Simulation summary

* Al2CrNiRh2Ti2 [P-4m2]: r2SCAN Re εr at 633 nm wavelength 7.7, imaginary part of the dielectric function at 633 nm 24
* ZrRhZn2 [Pmmn]: r2SCAN Re εr at 633 nm wavelength 3.4, imaginary part of the dielectric function at 633 nm 25